* Na5AlO4 (pentasodium aluminate) (Pmmn): r2SCAN ΔEf -1.98 eV atom⁻¹
* Ba3Y2WO9 (P-3m1): r2SCAN ΔEf -3.27 eV atom⁻¹
* spinel mercury chromium selenide: rVV10 ΔEf -0.38 eV atom⁻¹
* BaSrMo2O6 (Fm-3m): r2SCAN ΔEf -2.63 eV atom⁻¹
* CrVO4-type indium phosphate (Cmcm): r2SCAN ΔEf -2.25 eV atom⁻¹
* GaAlTeS2 (Cmc21): HSE06+D3 ΔEf -0.80 eV atom⁻¹
* SrPb2O2Se (P21/m): r2SCAN ΔEf -1.64 eV atom⁻¹
* Ca4NiPd3Zn2 (C2): HSE06 ΔEf -0.62 eV atom⁻¹
* Sr3Mg2Sn9 (Immm): r2SCAN ΔEf -0.33 eV atom⁻¹
* InGa3SbAs3 (Pm): r2SCAN ΔEf -0.31 eV atom⁻¹
* V3Sn (P4/mmm): HSE06 ΔEf -0.13 eV atom⁻¹; vs experiment: V3Sn (cubic, Pm-3n): formation enthalpy -66.9 kJ/mol (298 K)
* Re2RuZn2P3 (Pmc21): r²SCAN+rVV10 ΔEf -0.22 eV atom⁻¹
* Ca5LaCu16Al7 (P4/mmm): r2SCAN ΔEf -0.25 eV atom⁻¹
* orthorhombic aluminum tungstate: PBE ΔEf -2.43 eV atom⁻¹
* TiTa2NbC4 (P4/mmm): SevenNet-l3i5 (machine-learned potential) ΔEf -0.70 eV atom⁻¹
* YS (Pm-3m): r2SCAN ΔEf -1.88 eV atom⁻¹